Crystal	Space group	Functional	Result
NaZn4As3	R-3m, rhombohedral	r2SCAN+rVV10	unit-cell volume (hexagonal axes, Z = 3) 476.4 Å³; volume per atom 19.85 Å³
Mg2SnCdSe4	C2/m, monoclinic	PBEsol	unit cell volume 358.8 Å³; number of formula units Z 2; volume per atom 22.42 Å³
Y2FeNiGe4	Amm2, orthorhombic	SevenNet-0 (machine-learned potential)	unit cell volume (16 atoms) 289.9 Å³
K5LiSe3	P-62m, hexagonal	PBEsol	volume of the unit cell 309.5 Å³; number of formula units Z 1; volume per atom 34.39 Å³
Th3RuTe2	C2/m, monoclinic	r2SCAN+rVV10	unit cell volume 730.6 Å³; number of atoms in the cell 24; volume per atom 30.44 Å³
MoMg	Pm-3m, cubic	PBE	unit cell volume 34.08 Å³; number of formula units Z 1
LuCuO3	Pnma, orthorhombic	r2SCAN	volume of the unit cell 216.2 Å³; number of formula units Z 4
spinel tin nitride	-	r2SCAN	cell volume 740.3 Å³; number of formula units Z 8